Simulation summary

With r2SCAN meta-GGA, we obtain for orthorhombic Mo1 O4 Sn1 [Cmmm] a heat of formation of -1.89 eV atom⁻¹.

With LDA+U+SOC, we obtain for tetragonal Au4 Eu1 Sn4 Sr1 [P4mm] (remark: doubtful: the k-mesh, or the interpolation on it, may be too coarse) a D(E) averaged from about 0.2 eV below to about 0.2 eV above EF of 0.410 states/eV per atom.